DFT results

We ran r2SCAN+rVV10 with HSE06 band edges on an InOBr/ZrS<sub>2</sub> heterobilayer and found that its conduction band offset (InOBr relative to ZrS<sub>2</sub>) is 0.717 eV.
When a BN/arsenene heterobilayer is calculated with r2SCAN+rVV10 with HSE06 band edges, the conduction band offset (BN relative to arsenene) is 2.44 eV.